r²SCAN gives Ge3Sn4C3 in R3m a volume of the conventional unit cell (hexagonal axes) of 577.8 Å³ and a number of atoms in the cell of 30. MACE-MPA-0 (machine-learned potential) gives KGaOSe in Pmm2 a volume of the unit cell of 90.45 Å³ and a number of atoms in the cell of 4. MACE-MPA-0 (machine-learned potential) gives Hf3VCN3 in No. 107 a unit cell volume of 180.8 Å³ and a number of atoms in the cell of 16. HSE gives Zr3In2Si in No. 123 a cell volume of 122.3 Å³ and a number of atoms in the cell of 6. GGA-PBEsol gives MgZn3O4 in Pmm2 a cell volume V (8 atoms) of 94.76 Å³ and a volume per atom of 11.84 Å³. Stillinger-Weber (force field) gives Zn5S2Se2Te in R3m a volume of the unit cell (hexagonal axes, 30 atoms) of 690.1 Å³. r²SCAN predicts that Ba2Ag15Sn2 in R-3m has a conventional cell volume (hexagonal axes, Z = 3) of 1214 Å³ and a volume per atom of 21.30 Å³. PBEsol+D3(BJ) predicts that KZn4P3 in No. 166 has a unit cell volume (hexagonal axes, Z = 3) of 447.2 Å³. GGA-PBEsol predicts that Co4InSn2Sb in I4/mmm has a cell volume V (Z = 2) of 266.2 Å³ and a volume per atom of 16.64 Å³. GGA-PBEsol gives Nb2Se5 in Pmmn a unit cell volume of 407.9 Å³ and a number of atoms in the cell of 14. vdW-DF2 gives Mg4ZnSe5 in No. 160 a conventional cell volume (hexagonal axes) of 839.4 Å³ and a number of atoms in the cell of 30. r²SCAN predicts that SrTaNO2 in No. 26 has a cell volume (10 atoms) of 133.0 Å³. DFT-LDA gives HgSnSeTe in No. 123 a cell volume V (Z = 1) of 105.2 Å³ and a volume per atom of 26.30 Å³. PBE+D3(BJ) gives 1T-TaSe2 a unit cell volume of 63.11 Å³, a number of formula units Z of 1 and a volume per atom of 21.04 Å³. r2SCAN+rVV10 gives WCo4 in No. 87 a cell volume of 114.5 Å³, a number of formula units Z of 2 and a volume per atom of 11.45 Å³. HSE predicts that Ba2AsTaO6 in Fm-3m has a unit cell volume of 565.7 Å³ and a number of formula units Z of 4. GGA-PBEsol gives Mn2Sb in P4/nmm (remark: not the ground state) a conventional cell volume (6 atoms) of 92.96 Å³ and a volume per atom of 15.49 Å³. HSE12 predicts that Zr4InAl in No. 187 has a volume of the conventional unit cell (6 atoms) of 128.4 Å³. HISS gives TiMoInC in No. 186 a unit cell volume of 114.4 Å³ and a number of formula units Z of 2. SevenNet-0 (machine-learned potential) predicts that Ba2ZrSnO6 in Fm-3m has a conventional cell volume (Z = 4) of 600.3 Å³. HSE predicts that K2CuO2 in Immm has a volume of the unit cell (10 atoms) of 154.8 Å³ and a volume per atom of 15.48 Å³. r²SCAN gives CaLu2O4 in No. 62 a unit cell volume (Z = 4) of 367.6 Å³. MACE-MPA-0+D3(BJ) (machine-learned potential) predicts that InGa3O6 in No. 8 has a cell volume V of 232.7 Å³ and a number of formula units Z of 2. HSE gives Zr8Mo4O16(NO4)(PO4)7 in No. 1 a cell volume (68 atoms) of 1053 Å³ and a volume per atom of 15.48 Å³. GGA-PBEsol predicts that NdVO3 in No. 221 has a unit cell volume of 55.03 Å³ and a number of atoms in the cell of 5. r²SCAN gives OsInGa2 in Pmn21 a unit cell volume of 311.4 Å³ and a number of atoms in the cell of 16. rVV10 predicts that GeSc2Te4 in No. 160 has a unit cell volume (hexagonal axes) of 635.4 Å³ and a number of formula units Z of 3. GGA-PBEsol gives KCd2Zn2As3 in No. 166 a volume of the unit cell (hexagonal axes, Z = 3) of 574.4 Å³ and a volume per atom of 23.94 Å³. r2SCAN+rVV10 gives Li3MgO in No. 221 a conventional cell volume (Z = 1) of 68.62 Å³. MACE-MPA-0 (machine-learned potential) gives Ti2SnO in No. 65 a cell volume of 129.9 Å³ and a number of formula units Z of 2. DFT-LDA gives Rb2TeCl6 in I4/m a cell volume (Z = 2) of 486.9 Å³. HSE predicts that Ti4CN2 in I4/mmm has a unit-cell volume of 151.4 Å³, a number of formula units Z of 2 and a volume per atom of 10.82 Å³.